{"formula": "CaNbO7Si2", "sg": "C2, no. 5", "xc": "r²SCAN", "incompressibility [GPa]": 154}
{"formula": "Cr3Na4Se8V", "sg": "R-3m, no. 166", "xc": "r²SCAN", "μ_0M_s [T]": 0.39}
{"formula": "Zr3NO", "sg": "R-3", "case": "(0001) surface, 10.4 Å film", "xc": "GGA-PBEsol", "electronic density of states near the Fermi level (within about 0.2 eV) [states/eV per atom]": 0.639}
{"formula": "La2RhIrGe4", "sg": "Amm2", "xc": "r²SCAN", "Fermi-level DOS projected onto La 5d orbitals (per eV per La atom)": 0.53, "Fermi-level DOS projected onto La 4f orbitals (per eV per La atom)": 0.080, "Fermi-level DOS projected onto Rh 4d orbitals (per eV per Rh atom)": 0.41, "Fermi-level DOS projected onto Ir 5d orbitals (per eV per Ir atom)": 0.43, "Fermi-level DOS projected onto Ge 4s orbitals (per eV per Ge atom)": 0.038, "Fermi-level DOS projected onto Ge 4p orbitals (per eV per Ge atom)": 0.29}